1. Ba5In2Se6 (barium indium selenide) in R-3m: r²SCAN total magnetization per formula unit 0.00 μB
2. Rh2(SO4)3 in R-3: r²SCAN magnetic moment per formula unit 0.00 μB
3. AgCr2Te4 (silver chromium telluride) in Fd-3m: PBE net moment 5.48 μB/formula unit
4. Sc7MoBr12 (scandium molybdenum bromide) in R-3: r²SCAN+rVV10 (remark: the magnetic order is undecided) magnetic moment 0.00 μB per formula unit